DFT results

FePd$_{2}$Ge$_{3}$ (space group Pnma) by DFT-PBEsol => cell volume V (24 atoms) 353.0 Å³, volume per atom 14.71 Å³
Si5C3Ge2 (space group R3m) by DFT-PBEsol => cell volume V (hexagonal axes) 405.3 Å³, number of formula units Z 3